Computed values

When La_{Hg} in BeHgS₂ (No. 122) (in the growth that favours it most) is calculated with r2SCAN with HSE06 band edges (remark: further charges may be stable), the defect formation energy E^f for a mid-gap Fermi level is 1.45 eV.
When La_{Ca} in Ca₂S₄Si (No. 62) (site 4c at 0.23 0.25 0.48, in the growth that favours it most) is calculated with r2SCAN with HSE06 band edges (remark: further charges may be stable), the defect formation energy E^f for a mid-gap Fermi level is 0.36 eV.
When Nb_{W} in ordered W₀.₅Mo₀.₅Se₂ (No. 35) (in the growth that favours it most) is calculated with r2SCAN+rVV10 with HSE06 band edges, the defect formation energy E^f for a mid-gap Fermi level is -0.41 eV.
We ran r2SCAN with HSE06 band edges on C_{P} in MgP₂ (No. 96) (site 8b at 0.02 0.02 0.63, in the growth that favours it most) and found that its defect formation energy E^f for a mid-gap Fermi level is 2.39 eV.
When Li on Zn's site in ZnS (P3m1) (site 1b at 1/3 2/3 0.13, in the growth that favours it most) is calculated with r2SCAN with HSE06 band edges (remark: further charges may be stable), the defect formation energy E^f for a mid-gap Fermi level is -0.17 eV.
When F_{Se} in SSeW (No. 164) (in the growth that favours it most) is calculated with r2SCAN+rVV10 with HSE06 band edges, the defect formation energy E^f for a mid-gap Fermi level is 1.78 eV.
When V_{Fe} in FeNbSb half-Heusler (in the growth that favours it most) is calculated with r2SCAN with HSE06 band edges (remark: further charges may be stable), the defect formation energy E^f for a mid-gap Fermi level is 1.34 eV.
When Dy_{Ca} in Bi₃Ca₅F (No. 140) (site 4c at 0 0 0, in the growth that favours it most) is calculated with r2SCAN+rVV10 with HSE06 band edges, the defect formation energy E^f for a mid-gap Fermi level is 0.10 eV.
When Li_{Cd} in NaCl-type CdS (in the growth that favours it most) is calculated with r2SCAN with HSE06 band edges, the defect formation energy E^f for a mid-gap Fermi level is 0.42 eV.
When Ga_{Al} in Al₂Cu₃GaSe₆ (No. 5) (site 2a at 0 0.5 0, in the growth that favours it most) is calculated with r2SCAN with HSE06 band edges, the defect formation energy E^f for a mid-gap Fermi level is 0.00 eV.
We ran r2SCAN with HSE06 band edges on F_{O} in Ga₂O₆Sr₃ (No. 139) (site 8g at 0 0.5 0.08, in the growth that favours it most) and found that its defect formation energy E^f for a mid-gap Fermi level is -0.09 eV.
When Rh_{Zn} in Rh₂Se₄Zn (No. 227) (in the growth that favours it most) is calculated with r2SCAN with HSE06 band edges, the defect formation energy E^f for a mid-gap Fermi level is 0.63 eV.
When F on O's site in Li4WO5 (P-1) (site 2i at 0.28 0.01 0.25, in the growth that favours it most) is calculated with r2SCAN with HSE06 band edges (remark: further charges may be stable), the defect formation energy E^f for a mid-gap Fermi level is -0.65 eV.
We ran r2SCAN+rVV10 with HSE06 band edges on W_{S} in S₂W (No. 187) (site 2h at 1/3 2/3 0.08, in the growth that favours it most) and found that its defect formation energy E^f for a mid-gap Fermi level is 5.03 eV.
When Hf_{Sc} in Sc₂Se₃ (No. 70) (site 16g at 0.12 0.12 0.04, in the growth that favours it most) is calculated with r2SCAN with HSE06 band edges (remark: further charges may be stable), the defect formation energy E^f for a mid-gap Fermi level is -0.63 eV.
We ran r2SCAN+rVV10 with HSE06 band edges on F on S's site in Zn5Te4S (Imm2) (in the growth that favours it most) and found that its defect formation energy E^f for a mid-gap Fermi level is 1.22 eV.
When Li on Ca's site in CaH2P2O7 (C2/c) (in the growth that favours it most) is calculated with r2SCAN with HSE06 band edges (remark: further charges may be stable), the defect formation energy E^f for a mid-gap Fermi level is -0.18 eV.
When V_{Se} in delta-GaSe (site 2b at 1/3 2/3 0.61, in the growth that favours it most) is calculated with r2SCAN+rVV10 with HSE06 band edges, the defect formation energy E^f for a mid-gap Fermi level is 1.69 eV.
We ran r2SCAN with HSE06 band edges on V_{N} in ordered In₀.₁₂₅Al₀.₈₇₅N (No. 8) (site 4b at 0.03 0.27 0.19, in equilibrium with the phases into which the crystal would decompose) (remark: further charges may be stable) and found that its defect formation energy E^f for a mid-gap Fermi level is 2.86 eV.
We ran r2SCAN with HSE06 band edges on Be_{Ge} in diamond-cubic Ge (in the growth that favours it most) (remark: further charges may be stable) and found that its defect formation energy E^f for a mid-gap Fermi level is 0.54 eV.
When Li_{Ca} in B₂Ca₃N₄ (No. 58) (site 4g at 0.25 0.24 0, in the growth that favours it most) is calculated with r2SCAN with HSE06 band edges (remark: further charges may be stable), the defect formation energy E^f for a mid-gap Fermi level is 1.36 eV.
When In_{Mg} in In₂Mg₂Se₅ (No. 164) (in the growth that favours it most) is calculated with r2SCAN+rVV10 with HSE06 band edges, the defect formation energy E^f for a mid-gap Fermi level is -0.56 eV.
When F on Se's site in Ge3SeS2 (P21/m) (in the growth that favours it most) is calculated with r2SCAN+rVV10 with HSE06 band edges, the defect formation energy E^f for a mid-gap Fermi level is 1.00 eV.
When Agᵢ in α-quartz O₂Si (No. 154) (in the growth that favours it most) is calculated with r2SCAN with HSE06 band edges (remark: further charges may be stable), the defect formation energy E^f for a mid-gap Fermi level is 2.75 eV.